Computed values

compound, symmetry, case, functional, remark, result
Ag2 Al1 Sc1 Se4, #31, -, r²SCAN+rVV10, -, "m*_h,a 0.67 m0; effective hole mass along the crystallographic c axis 2.9 m0; m*_h,b 12 m0"
Ba1 Ca2 Se4 Zn1, #63, -, r²SCAN+rVV10, -, electron effective mass along [100] 0.22 m0; electron effective mass m_e* along the b direction 0.59 m0; m_e*[001] 0.91 m0
B4 Ni1 Y1, #139, -, r²SCAN, -, superconducting T_c for a Coulomb pseudopotential of 0.10 0.00 K; superconducting T_c for a Coulomb pseudopotential of 0.16 0.00 K
Ge1 Pb5 Sn2, #35, (001)-plane biaxial strain: +2%, r²SCAN, -, length of lattice vector a 9.603 Å; b 9.695 Å; c lattice constant 6.569 Å; mass density 7.309 g/cc; mean nearest-neighbor separation 2.834 Å; shortest Ge–neighbor distance in the first coordination shell 2.740 Å
Ag1 B1 O14 S4, #14, -, r²SCAN, -, per-atom electron population of the occupied Ag(4d) states 9.9; centre of gravity of the occupied Ag 4d states with respect to the top of the valence band -0.32 eV; per-atom electron population of the occupied B(2p) states 1.0; centre of gravity of the occupied B 2p states with respect to the top of the valence band -8.51 eV; per-atom electron population of the occupied S(3p) states 1.2; centre of gravity of the occupied S 3p states with respect to the top of the valence band -7.12 eV
In3TiSn2O6, C2/c, -, PBEsol, -, ΔH_f -1.4 eV/atom
Ru1 Ti3, #71, -, r²SCAN, -, Re ε_r at 633 nm wavelength 3.5; imaginary part of the dielectric constant at a wavelength of 633 nm 29
Cu3 Ni1 Sc2, #166, -, r²SCAN, -, maximum ρλ over the transport axes 15.3 ×10⁻¹⁶ Ω m²
Ce1 Cs3 Ho2 Te6, #12, -, HSE06, 4f levels left out, calculated band gap E_g 2.0 eV
Ca2 Cu3 Mg2, #12, -, r²SCAN, -, per-atom electron population of the occupied Cu(3d) states 9.9; Cu 3d-band center vs. E_F (occupied states) -3.11 eV
Br5 Cs4 Tl1, #79, (001)-plane biaxial strain: +0.5%, PBEsol, -, calculated band gap E_g 3.8 eV
Au1 Pt1 Y1, #107, -, r²SCAN, -, "ε″ (interband, 0.5 eV) 15; ε″ (interband, 0.75 eV) 17; ε″ (interband, 1 eV) 20; ε″ (interband, 1.25 eV) 22; ε″ (interband, 1.5 eV) 24; ε″ (interband, 2 eV) 15"